Calculated properties

orthorhombic Bi2Se3 (Pnma), Bi-on-Se antisite, 4c site (0.22, 0.25, 0.3), most favorable growth conditions for this defect by r2SCAN+rVV10 with HSE06 band edges (remark: further charges may be stable) => midgap formation energy 0.83 eV
CuZn2AlSe4 (I-42m), Al on Zn's site, in the growth that favours it most by r2SCAN with HSE06 band edges => midgap formation energy 0.46 eV
Cu2HgGeTe2Se2 (C2), Er on Hg's site, in the growth that favours it most by r2SCAN+rVV10 with HSE06 band edges => midgap formation energy 1.70 eV
AgZn2AlTe4 (I-42m), Zn on Ag's site, in the growth that favours it most by r2SCAN+rVV10 with HSE06 band edges (remark: further charges may be stable) => midgap formation energy 0.52 eV
ZnBeTe2 (Pmn21), Zn on Be's site, in the growth that favours it most by r2SCAN+rVV10 with HSE06 band edges => midgap formation energy -0.01 eV
Ba2TiS4 (P21/m), interstitial H, in the growth that favours it most by r2SCAN+rVV10 with HSE06 band edges => midgap formation energy 1.43 eV
alpha-TiNBr (Pmmn), Br interstitial, Δμ from equilibrium with the host's decomposition products by r2SCAN+rVV10 with HSE06 band edges => midgap formation energy 2.49 eV
Cu2ZnGeSe2S2 (Pmn21), N incorporated on the S sublattice, Wyckoff position 2a at (0, 0.34, 0.11), chemical potentials most favourable to the defect by r2SCAN with HSE06 band edges => midgap formation energy 2.28 eV
BaNiO2 (Cmcm), vacancy on the O sublattice, under the most favorable growth conditions for the defect by r2SCAN with HSE06 band edges => midgap formation energy 1.20 eV
Au2O(SeO3)2 (Pba2), vacancy on the Au sublattice, Δμ from equilibrium with the host's decomposition products by r2SCAN+rVV10 with HSE06 band edges (remark: further charges may be stable) => midgap formation energy 3.18 eV
La3CoWO6S3 (P63/m), vacancy on the Co sublattice, under the most favorable growth conditions for the defect by r2SCAN with HSE06 band edges => midgap formation energy 0.56 eV
cubic Dy2O3, As incorporated on the Dy sublattice, Wyckoff position 8a at (0, 0, 0), chemical potentials most favourable to the defect by r2SCAN with HSE06 band edges => midgap formation energy 1.64 eV
MgHfN2 (I41/amd), Li incorporated on the Mg sublattice, under the most favorable growth conditions for the defect by r2SCAN with HSE06 band edges => midgap formation energy 1.00 eV
orthorhombic Ru2Si3, Al incorporated on the Si sublattice, Wyckoff position 8d at (0.18, 0.06, 0.59), chemical potential limit that minimizes the defect formation energy by r2SCAN with HSE06 band edges => midgap formation energy 0.28 eV
Er3CuSnS7 (P63), vacancy on the S sublattice, 6c site (0.08, 0.56, 0.25), most favorable growth conditions for this defect by r2SCAN with HSE06 band edges (remark: further charges may be stable) => midgap formation energy 1.19 eV
NaCuZrS3 (Cmcm), interstitial S, in the growth that favours it most by r2SCAN with HSE06 band edges (remark: further charges may be stable) => midgap formation energy 1.60 eV